Calculated properties

monoclinic Al2Hf2O7 [C2/m] | vdW-DF-C09 | unit cell volume 262.5 Å³ | number of atoms in the cell 22 | volume per atom 11.93 Å³
hexagonal Zr4AlSiC2 [P-6m2] | r2SCAN-L | unit cell volume 134.0 Å³ | number of atoms in the cell 8
tetragonal InAlSb2 [P-4m2] | HSE | unit cell volume (8 atoms) 256.6 Å³ | volume per atom 32.07 Å³
tetragonal SrCaBe4As4 [P4/mmm] | r2SCAN+rVV10 | unit cell volume (10 atoms) 177.7 Å³ | volume per atom 17.77 Å³
cubic Mn2RuSn [F-43m] | PET-OMat-S (machine-learned potential) | unit cell volume (16 atoms) 246.6 Å³
rhombohedral La2FeAlO6 [R-3] | r2SCAN+U | unit cell volume (hexagonal axes) 347.1 Å³ | number of formula units Z 3
trigonal Pt5Ni2Si2Ge2 [P3m1] | PET-OMat-S (machine-learned potential) | unit cell volume (11 atoms) 171.0 Å³
orthorhombic Ag3NbSe4 [Imm2] | GGA-PBEsol | unit cell volume 799.4 Å³ | number of formula units Z 4
orthorhombic NaGaSb4 [Pnma] | r2SCAN+rVV10 | unit cell volume (24 atoms) 722.6 Å³ | volume per atom 30.11 Å³
monoclinic KGeH3 [P2_1/m] | GGA-PBEsol | unit cell volume (Z = 2) 159.6 Å³ | volume per atom 15.96 Å³
orthorhombic Li6TaBiO8 [Fmm2] | r²SCAN | unit cell volume 1249 Å³ | number of formula units Z 8
Zn4S3Te [R3m] | PBE0 | unit cell volume (hexagonal axes) 528.1 Å³ | number of atoms in the cell 24
CdSn2ZnO4 [Imm2] | MACE-MPA-0 (machine-learned potential) | unit cell volume (16 atoms) 308.8 Å³ | volume per atom 19.30 Å³
Bi8In4Nb3ReO28 [P1] | r²SCAN | unit cell volume 633.2 Å³ | number of atoms in the cell 44
orthorhombic Sc2AlGe2 [Immm] | r²SCAN | unit cell volume 184.6 Å³ | number of formula units Z 2 | volume per atom 18.46 Å³
orthorhombic TaCu5 [Cmmm] | r2SCAN+D3(BJ)-ATM | unit cell volume (Z = 2) 151.0 Å³ | volume per atom 12.59 Å³
tetragonal HgBa2Ca2Mn3O8 [P4/mmm] | GGA-PBEsol | unit cell volume (Z = 1) 238.0 Å³
hexagonal Ta5C6 [P6_3/mcm] | PET-OMat-S (machine-learned potential) | unit cell volume 263.3 Å³ | number of formula units Z 2 | volume per atom 11.97 Å³
rhombohedral MgB [R-3m] | r²SCAN | unit cell volume (hexagonal axes) 151.5 Å³ | number of formula units Z 6
tetragonal NaReO4 [I4_1/a] | PET-MAD-S 1.6 (machine-learned potential) | unit cell volume (24 atoms) 329.0 Å³
monoclinic Ti47RuBeGe47 [Pm] | r²SCAN | unit cell volume 1522 Å³ | number of atoms in the cell 96
hexagonal Nb3Ti3Ge2Si [P-62m] | r²SCAN | unit cell volume 146.1 Å³ | number of atoms in the cell 9
CrPt5 [P-62m] | GGA-PBEsol (remark: not the ground state) | unit cell volume (6 atoms) 88.03 Å³
TlPbBr3 [R3c] | r2SCAN+rVV10 | unit cell volume (hexagonal axes, Z = 6) 1118 Å³